First-principles data

MnSbSe4 (P2/m) / r2SCAN+rVV10 / principal component of the electric field gradient at the manganese site: 0.83 ×10²¹ V/m² / EFG asymmetry (Mn): 0.83 / absolute value of eQV_zz/h at the manganese nucleus: 6.65 MHz / Mn NQR frequency ν_NQR (highest line): 1.81 MHz / principal component of the electric field gradient at the antimony site: 2.38 ×10²¹ V/m² / EFG asymmetry (Sb): 0.39
Y2TiFeSi2 (P-4m2) / r²SCAN / enthalpy of formation: -0.66 eV/atom
Ca2Mg5As3N2 (I4/mmm, no. 139) / r²SCAN / enthalpy of formation: -1.02 eV/atom
2H-WSe2 / rev-vdW-DF2 / enthalpy of formation: -0.55 eV/atom; vs experiment: formation enthalpy -185.3 kJ/mol, or -0.6402 eV/atom (298 K)
LaVO3 (Imma, no. 74) / r2SCAN+U shifted to the HSE06 gap / RI at 589 nm (along b): 2.20 / refractive index n_c at 589 nm: 2.64
low-temperature clinopyroxene LiCrSi2O6 / r2SCAN+U / mean Li Bader volume: 3.3 Å³ / mean Cr Bader volume: 7.7 Å³ / mean Si Bader volume: 2.7 Å³ / mean O Bader volume: 14.1 Å³
hexagonal molybdenum diselenide (0001) covered by CsCl-type YAg(111) / r2SCAN+rVV10 (remark: this method failed a lab check: work of separation) / interface separation energy: 1.11 J m-2
NaCuAl2Se4 (I-4, no. 82) / GGA-PBEsol / incompressibility: 54 GPa
BaB2H6 (R3m) / r2SCAN+rVV10 / mean net atomic charge of Ba from Bader analysis: 1.58 e / mean net atomic charge of B from Bader analysis: 1.16 e / mean net atomic charge of H from Bader analysis: -0.65 e
WPt6In (P4/mmm, no. 123) / r²SCAN / C11: 352 GPa / C12: 198 GPa / C13: 193 GPa / C33: 336 GPa / C44: 85.4 GPa / C66: 114 GPa
Hf4PtGe (P4/mcc, no. 124) / r²SCAN / σ_abs/V for a small spherical nanoparticle in water at λ = 400–700 nm: 16 μm²/μm³ / σ_abs/V for a small spherical nanoparticle in water at λ = 700–1350 nm: 6.0 μm²/μm³
zinc oxide (000-1)/LaZn interface / r2SCAN with HSE06 band edges (remark: this method failed its lab check) / Schottky barrier Φ_n: 0.07 eV / Schottky barrier Φ_p: 2.43 eV